{"formula": "BiLi4K2Sb", "sg": "#25", "case": "ε_[001] = -1.5%, uniaxial", "xc": "HSE06 hybrid DFT", "maximum first-shell bond length around potassium [Å]": 3.867, "mean lateral strain ε_lat [%]": 0.421}